Crystal & Space group & Case & Method & Remark & Result \\
\hline
BaWO$_{4}$ & P2$_{1}$/c & $\mathrm{Y_{Ba}}$ defect, 4e site (0.5, 0.56, 0.85) & r2SCAN with HSE06 band edges & further charges may be stable & full width at half maximum of the emission band at 300 K for hole capture at charge 0 0.70 eV \\
quadruple perovskite YCu$_{3}$Fe$_{4}$O$_{12}$ & Im-3 & - & r2SCAN with spin–orbit coupling & - & local orbital moment on Fe for spin quantisation along the a axis 0.014 μB \\
C$_{7}$H$_{12}$Li$_{2}$O$_{11}$S & P-1 & - & r2SCAN+rVV10 & - & elastic stiffness C24 -3.9 GPa; elastic stiffness C25 -3.2 GPa; elastic stiffness C26 14.5 GPa; elastic stiffness C34 2.0 GPa; elastic stiffness C35 -4.3 GPa; elastic stiffness C36 0.7 GPa \\
MoTiSnS6 & P3m1 & - & r2SCAN+rVV10 & - & volumetric mass density 4.194 g/cm^3; mean NN distance 2.467 angstrom; unit-cell parameter a 3.451 angstrom; unit cell dimension c 17.46 angstrom; ⟨d⟩ from the Mo site to its 6 NNs 2.456 angstrom \\
Zr$_{3}$PdAu$_{2}$Al$_{3}$ & P-62m & - & r²SCAN & - & incompressibility 147 GPa \\
Ba$_{2}$BiScO$_{6}$ & Fm-3m & - & r²SCAN & - & Sc 3d electron count per atom (filled states) 1.3; scandium 3d band centre (filled states only, valence band top at zero) -2.31 eV; O 2p electron count per atom (filled states) 5.1; oxygen 2p band centre (filled states only, valence band top at zero) -1.58 eV \\
Ti2AlSi3 & Amm2 & - & r²SCAN & - & small-sphere absorption in water over the 400–700 nm range 10 μm²/μm³; small-sphere absorption in water over the 700–1350 nm range 4.6 μm²/μm³ \\
tetragonal Nb$_{5}$Ge$_{3}$ & - & - & LAK & - & total magnetic moment per atom 0.0 μB/atom \\
Pd4In3Ga & P4/mmm & - & r²SCAN & - & ε$_{2}$ at 0.5 eV excluding the intraband (Drude) term 26; ε$_{2}$ at 0.75 eV excluding the intraband (Drude) term 7.6; ε$_{2}$ at 1 eV excluding the intraband (Drude) term 10; ε$_{2}$ at 1.25 eV excluding the intraband (Drude) term 6.6; ε$_{2}$ at 1.5 eV excluding the intraband (Drude) term 5.1; ε$_{2}$ at 2 eV excluding the intraband (Drude) term 7.3 \\
Cs$_{2}$CaHgSb$_{2}$ & Ibam & - & r2SCAN+rVV10 & - & energy above the ground-state hull 35 meV/atom; cohesive energy 2.41 eV per atom; volumetric mass density 5.33 g/cm^3; ΔH$_{f}$ (incl. SOC) -0.730 eV per atom \\
Sc$_{4}$C$_{2}$Bi & R-3m & - & r²SCAN & - & incompressibility 90 GPa \\
AlRhF$_{6}$ & R-3 & uniaxial strain ε = +3% along [1-100] & vdW-DF-C09 & - & strain energy per atom 2.269 meV/atom; longitudinal stress in uniaxial tension (+) or compression (−) 2.309 GPa \\